{"compound": "BaCa5As4", "space_group": "C2/m", "method": "r²SCAN+rVV10 shifted to the HSE06 gap", "refractive index at long wavelengths": 2.73, "electronic permittivity": 7.46, "refractive index at 589 nm": 3.29, "birefringence at long wavelengths": 0.055, "birefringence at 589 nm": 0.298, "onset of direct absorption at 1 per μm [eV]": 1.70}